Computed values

When cobalt palladium selenide (CoPdSe$_4$) in P2$_1$/c is calculated with DFT-r2SCAN, the g(E$_F$) is 0.46 per eV per atom.
When Ca2CuRuO6 in C2 is calculated with r²SCAN+U, the g(E$_F$) is 0.076 per eV per atom.
We ran DFT-r2SCAN on scandium rhodium boride (Sc$_3$Rh$_5$B$_2$) in P4/mbm and found that its g(E$_F$) is 0.36 per eV per atom.
We ran DFT-r2SCAN on MoCoPt6 in C2/m and found that its g(E$_F$) is 0.69 per eV per atom.
We ran DFT-r2SCAN on the Y-Sc-In compound YSc$_2$In$_3$ in P4/mmm and found that its g(E$_F$) is 0.41 per eV per atom.
We ran DFT-r2SCAN on yttrium tin sulfide (Y$_5$SnS$_4$) in I4/m and found that its g(E$_F$) is 0.35 per eV per atom.
We ran DFT-r2SCAN on the Sc-Mg-Rh-Ir compound Sc$_4$MgRhIr$_2$ in R$\bar{3}$m and found that its g(E$_F$) is 0.31 per eV per atom.
When VMoNiIr in Pmmm is calculated with DFT-r2SCAN, the g(E$_F$) is 0.59 per eV per atom.
When vanadium phosphide (V$_3$P) in I$\bar{4}$ is calculated with DFT-r2SCAN, the g(E$_F$) is 0.71 per eV per atom.
When the La-Co-Ni compound La$_2$Co$_2$Ni in C2/m is calculated with DFT-r2SCAN, the g(E$_F$) is 0.65 per eV per atom.
When mercury bismuth arsenide (HgBiAs) in P3m1 is calculated with r²SCAN+rVV10, the g(E$_F$) is 0.27 per eV per atom.
We ran DFT-r2SCAN on CrRuRh4 in C2/m and found that its g(E$_F$) is 0.90 per eV per atom.
We ran DFT-r2SCAN on lanthanum rhodium antimonide (LaRh$_2$Sb$_2$) in P4/nmm and found that its g(E$_F$) is 0.58 per eV per atom.
When Ti$_3$CO in C2/c is calculated with DFT-r2SCAN, the g(E$_F$) is 0.59 per eV per atom.
When the Ca-Pd-In compound CaPdIn in Pnma is calculated with DFT-r2SCAN, the g(E$_F$) is 0.44 per eV per atom.
We ran DFT-r2SCAN on hexagonal NiCoP in P$\bar{6}$2m and found that its g(E$_F$) is 0.28 per eV per atom.